First-principles data

Q: What does r2SCAN+SOC give for tetragonal HfPt6Ga [#123]?
A: The unit cell volume is 123.9 Å³ and the number of formula units Z is 1.

Task: estimate the MACE-MPA-0 (machine-learned potential) result for trigonal Pd6SiGe2 [#143].
Answer: conventional cell volume 136.8 Å³ and number of formula units Z 1

Task: estimate the r²SCAN result for orthorhombic MoAu5 [#65] (remark: not the ground state).
Answer: conventional cell volume (12 atoms) 211.1 Å³

Task: estimate the r²SCAN result for rhombohedral Cd2Zn5S7 [#160].
Answer: cell volume V (hexagonal axes) 887.3 Å³ and number of formula units Z 3